Computed values

With G0W0@r2SCAN, we obtain for Ga2SeS (P-3m1, trigonal) (start: r²SCAN) a minimum direct G0W0 band gap (r2SCAN starting point) of 2.57 eV and an offset of the smallest direct gap above the band gap in G0W0 starting from r2SCAN of 0.18 eV.